We ran PBEsol+D3(BJ) on Li$_4$OS (P$\bar{4}$3m) and found that its cell volume (6 atoms) is 100.4 Å³. We ran DFT (PBE) on AlPb (R$\bar{3}$m) and found that its cell volume (hexagonal axes) is 154.7 Å³, its number of atoms in the cell is 6 and its volume per atom is 25.78 Å³. We ran DFT (PBEsol) on YCaB$_2$O$_6$ (R$\bar{3}$) and found that its cell volume (hexagonal axes, 30 atoms) is 364.4 Å³. When MoW$_3$ (P4/nmm) is calculated with DFT (PBEsol), the cell volume is 124.8 Å³ and the number of formula units Z is 2. When cubic cadmium(II) telluride is calculated with DFT (PBEsol), the cell volume (Z = 4) is 273.3 Å³. We ran r2SCAN+rVV10 on SnMgAg$_2$Se$_4$ (I$\bar{4}$) and found that its cell volume (Z = 2) is 431.4 Å³. We ran r2SCAN+rVV10 on NbSCl$_3$ (P$\bar{1}$) and found that its cell volume is 252.9 Å³, its number of atoms in the cell is 10 and its volume per atom is 25.29 Å³. When Rh$_3$PrSi$_2$ (Imma) is calculated with r2SCAN+rVV10, the cell volume (24 atoms) is 387.1 Å³. When AuAg$_3$Cs$_4$ (P4/mmm) is calculated with r2SCAN meta-GGA, the cell volume is 338.4 Å³ and the number of atoms in the cell is 8. When SrZnGa (P63/mmc) is calculated with r2SCAN meta-GGA, the cell volume is 151.1 Å³ and the number of formula units Z is 2. When AlAuTe$_2$ (I$\bar{4}$2d) is calculated with PET-MAD-S 1.6+D3(BJ) (machine-learned potential), the cell volume is 471.6 Å³ and the number of atoms in the cell is 16. When CaBe2Ge2-type Pt$_2$LaGe$_2$ is calculated with r2SCAN meta-GGA, the cell volume is 194.7 Å³ and the number of formula units Z is 2. We ran MACE-MPA-0 (machine-learned potential) on Cs2MoBr5I (I4mm) and found that its cell volume (18 atoms) is 704.2 Å³ and its volume per atom is 39.12 Å³. We ran r2SCAN meta-GGA on MnCu$_2$Te$_4$ (Imma) and found that its cell volume (Z = 4) is 692.2 Å³ and its volume per atom is 24.72 Å³. When NbMo2ReS8 (P-6m2) is calculated with PBE+D3(BJ), the cell volume (12 atoms) is 210.8 Å³ and the volume per atom is 17.56 Å³. When ZrRuCoMg (F-43m) is calculated with r2SCAN meta-GGA, the cell volume (16 atoms) is 244.3 Å³. We ran DFT (PBEsol) on tungsten trisulphide (P4/ncc) and found that its cell volume (Z = 4) is 383.5 Å³ and its volume per atom is 23.97 Å³. We ran MACE-MPA-0 (machine-learned potential) on AuAg$_2$Pt$_3$Mg$_6$Ba$_3$ (Fmm2) and found that its cell volume (60 atoms) is 1495 Å³. When BaGeB$_2$O$_6$ (R$\bar{3}$c) is calculated with r2SCAN+rVV10, the cell volume (hexagonal axes) is 694.2 Å³ and the number of atoms in the cell is 60. When Au$_2$SrBa$_3$O$_4$I$_2$ (Cm) is calculated with SevenNet-l3i5 (machine-learned potential), the cell volume is 683.8 Å³ and the number of formula units Z is 2. When W$_4$VSi$_3$ (I4/mcm) is calculated with PET-OMat-S (machine-learned potential), the cell volume (Z = 4) is 454.5 Å³. We ran rVV10 on silver(II) hexafluoroantimonate (P$\bar{1}$) and found that its cell volume (15 atoms) is 217.2 Å³. We ran r2SCAN meta-GGA on La2RhPdAs2O2 (P-4m2) and found that its cell volume (8 atoms) is 148.6 Å³. When GeZr2O6 (P-3m1) is calculated with MACE-MPA-0 (machine-learned potential), the cell volume is 96.62 Å³, the number of formula units Z is 1 and the volume per atom is 10.74 Å³. We ran DFT (PBEsol) on Ta3SnSi (Cmmm) and found that its cell volume is 346.9 Å³ and its number of atoms in the cell is 20. We ran SevenNet-l3i5 (machine-learned potential) on cadmium orthosilicate (I4/mmm) and found that its cell volume is 151.6 Å³ and its number of atoms in the cell is 14. We ran PBE+D3(BJ) on Mo$_2$S$_2$SeTe (P3m1) and found that its cell volume (6 atoms) is 115.7 Å³. We ran r2SCAN meta-GGA on Ti$_3$O (P312) and found that its cell volume is 324.2 Å³, its number of formula units Z is 6 and its volume per atom is 13.51 Å³. When Si$_3$Ge$_5$ (Amm2) is calculated with PET-OMat-S (machine-learned potential), the cell volume is 358.3 Å³, the number of formula units Z is 2 and the volume per atom is 22.39 Å³. We ran r2SCAN+U on Ruddlesden-Popper Fe$_2$Sr$_3$O$_6$ and found that its cell volume is 304.3 Å³, its number of formula units Z is 2 and its volume per atom is 13.83 Å³. When NiMnIn2O6 (P21/c) is calculated with r2SCAN+rVV10, the cell volume (20 atoms) is 204.8 Å³ and the volume per atom is 10.24 Å³. We ran r2SCAN0 on antifluorite Mg2Ge (Fm-3m) and found that its cell volume is 256.0 Å³, its number of formula units Z is 4 and its volume per atom is 21.33 Å³.